When monoclinic Ga2Se3(010) with a cubic ZnSe(110) overlayer is calculated with r2SCAN+rVV10, the interfacial work of separation is 1.06 J/m2, the shortest nearest-neighbour distance across the interface is 2.41 angstrom and the interface dipole Δ is 0.431 eV.
When tetragonal Ba3In2O6(001) with a cubic Au(100) overlayer is calculated with r2SCAN+rVV10 (remark: this method failed a lab check: work of separation), the interfacial work of separation is 0.86 J/m2.
We ran r2SCAN+rVV10 on R32 Ni3Se2(10-11) on P-6m2 TaN(10-10) and found that its interfacial work of separation is 1.03 J/m2, its shortest nearest-neighbour distance across the interface is 2.02 angstrom and its contact potential difference Φ(film) − Φ(substrate) is -0.797 eV.
We ran r2SCAN+rVV10 on trigonal SrZn2P2(10-11) with a hexagonal WC(10-10) overlayer (remark: this method failed a lab check: work of separation) and found that its interfacial work of separation is 0.969 J/m2.
When P42/mnm MgSb2O6(100) on P-421m BaS3(001) is calculated with r2SCAN+rVV10, the interfacial work of separation is 1.03 J/m2, the shortest nearest-neighbour distance across the interface is 2.52 angstrom and the interface dipole Δ is 0.199 eV.
When hexagonal Os(10-11) with a hexagonal Ru(10-11) overlayer, fit 3 is calculated with r2SCAN+rVV10, the interfacial work of separation is 7.75 J/m2, the shortest nearest-neighbour distance across the interface is 2.64 angstrom and the contact potential difference Φ(film) − Φ(substrate) is -0.362 eV.
We ran r2SCAN+rVV10 on trigonal Ba5Ta4O15(0001) with a cubic Pt(111) overlayer, fit 2 (remark: this method failed a lab check: work of separation) and found that its interfacial work of separation is 0.645 J/m2.
When cubic AgCl(110) with an orthorhombic Y4C5(100) overlayer is calculated with r2SCAN+rVV10 (remark: this method failed a lab check: work of separation), the interfacial work of separation is 2.18 J/m2.